AsS2 (space group C2) by r2SCAN + SOC => valence-band spin splitting 4 meV, conduction-band spin splitting 33 meV, conduction-band spin-splitting coefficient α 0.28 eV Å